Computed values

- WAs2Te2 (No. 156): HSE06 computed min. direct gap 1.38 eV
- NbB2 on a Si(001) substrate: r2SCAN specific interface energy γi 1.61 J/m^2
- Pd2Ni2Ti2HfAs4 (No. 6): r2SCAN average atomic basin volume of hafnium from Bader analysis 13.4 Å3, average atomic basin volume of titanium from Bader analysis 10.5 Å3, average atomic basin volume of nickel from Bader analysis 13.1 Å3, average atomic basin volume of palladium from Bader analysis 17.4 Å3, average atomic basin volume of arsenic from Bader analysis 20.2 Å3
- AuS2Br (C2221): HSE06 computed energy gap 1.47 eV
- CoFe6Ge (No. 166): r²SCAN, with independent particles film n at 365 nm 2.57
- InNaSc2Se4 (No. 10): r2SCAN cell volume per atom 24.4 Å³ per atom
- C11H16N4O2S (No. 2): r²SCAN+rVV10 average atomic basin volume of carbon from Bader analysis 9.3 Å3, average atomic basin volume of hydrogen from Bader analysis 5.4 Å3, average atomic basin volume of oxygen from Bader analysis 16.6 Å3, average atomic basin volume of nitrogen from Bader analysis 13.8 Å3, average atomic basin volume of sulfur from Bader analysis 24.8 Å3
- Cr2CsCl6 (No. 162): HSE06 computed min. direct gap 0.55 eV
- Pt5Pd2Sc (No. 139): r2SCAN ε2 at 0.5 eV excluding the intraband (Drude) term 100, ε2 at 0.75 eV excluding the intraband (Drude) term 71, ε2 at 1 eV excluding the intraband (Drude) term 60, ε2 at 1.25 eV excluding the intraband (Drude) term 51, ε2 at 1.5 eV excluding the intraband (Drude) term 39, ε2 at 2 eV excluding the intraband (Drude) term 29
- ordered Mg0.375Hg0.625S (No. 160), P = 1 GPa: HSE06 computed min. direct gap 1.323 eV
- Ba2Pb2Sb2O (I4/mmm): N12 mean density of states in a window of roughly ±0.2 eV centred on EF 0.187 states/eV per atom
- tetragonal BaTiO3(100) with a BiSe2(100) overlayer: r²SCAN+rVV10 work of separation W_sep 0.68 J/m^2, shortest distance across the interface 2.30 Å, interface dipole potential 0.40 eV
- ZnCu2SiSe2S2 (No. 5), Co substituting for Zn (Co_Zn): r²SCAN with HSE06 band edges (remark: further charges may be stable) number of unpaired electrons (q = 0) 3, number of unpaired electrons (q = -1) 2
- ordered K0.75Na0.25Se (No. 71): r²SCAN+rVV10 average net Bader charge per K atom 0.81 e, average net Bader charge per Na atom 0.83 e, average net Bader charge per Se atom -0.81 e
- InAsS3 (Cmc21), interstitial S: r²SCAN+rVV10 with HSE06 band edges charge-state transition level (0/2+) referenced to the VBM 0.50 eV, charge-state transition level (0/2+) under the CBM 0.99 eV, charge-state transition level (2-/0) referenced to the VBM 1.48 eV, charge-state transition level (2-/0) under the CBM 0.02 eV
- AlMnLa3S7 (No. 173), ferromagnetic (0001) planes stacked antiferromagnetically: PBEsol+SOC largest local spin magnetic moment μ_spin 4.070 μB, maximum absolute site-resolved orbital moment m_orb 0.008 μB
- AgPtY2 (No. 38): PET-OMat-S (machine-learned potential) (remark: without LO-TO splitting) highest Γ-point phonon frequency 175 cm^-1
- AlNi (No. 198): r2SCAN mean density of states in a window of roughly ±0.2 eV centred on EF 0.335 states/eV per atom, Voigt–Reuss–Hill shear modulus 91.29 GPa, Young's modulus (Voigt–Reuss–Hill average) 232.2 GPa, second-order elastic constant C11 311.7 GPa, second-order elastic constant C12 98.70 GPa, second-order elastic constant C44 82.35 GPa [measured: AlNi (B2, Pm-3m): shear modulus 71.5 GPa (298 K), Young's modulus 188 GPa (polycrystal, 298 K, stoichiometric)]
- Ag2Ba3N (No. 15): r2SCAN bulk resistivity times mean free path along the axis where the product is largest 87.5 ×10⁻¹⁶ Ω m²
- CaLiK2Br5 (No. 36): r²SCAN+rVV10 conduction-band density-of-states effective mass 1.4 mₑ, 300 K effective density of conduction-band states NC 4.1e+19 per cm³, energy distance from the lowest conduction band to the next 0.05 eV, effective hole mass 4.7 mₑ, density-of-states mass md* for holes 6.7 mₑ, hole effective density of states (Nv) at 300 K 4.3e+20 per cm³
- Au2Os2Th5 (No. 64): r2SCAN average net Bader charge per Th atom 1.49 e, average net Bader charge per Os atom -2.10 e, average net Bader charge per Au atom -1.62 e
- Sc6In2N (Fm-3m), (111) surface, 15.4 Å film: HSE06 computed energy gap 0.00 eV
- ZnMg2N2 (No. 139), under biaxial strain of -2.4% in the (100) plane: r2SCAN unit cell dimension c 11.87 Å, ρ_calc 4.154 g/cm³, average nearest-neighbor distance 1.919 Å, shortest N–neighbor distance in the first coordination shell 1.805 Å, maximum first-shell N–neighbour separation r_max 1.805 Å, strain along the (100) plane normal 0.660 %
- Li2CN2 (No. 139), p-type carriers: r²SCAN+SOC S at carrier concentration 1e+18 cm⁻³ and T = 600 K 716 μV K⁻¹, S at carrier concentration 1e+19 cm⁻³ and T = 600 K 518 μV K⁻¹, S at carrier concentration 1e+20 cm⁻³ and T = 600 K 322 μV K⁻¹, S at carrier concentration 1e+21 cm⁻³ and T = 600 K 142 μV K⁻¹